When HoIrGe2 (space group Immm) is calculated with r2SCAN, the E<sub>form</sub> is -0.87 eV/atom.
When PaCl<sub>4</sub> (space group I4<sub>1</sub>/amd) is calculated with r2SCAN+rVV10, the E<sub>form</sub> is -2.29 eV/atom. In the lab, it shows a formation enthalpy of -1043.1 kJ/mol (298 K).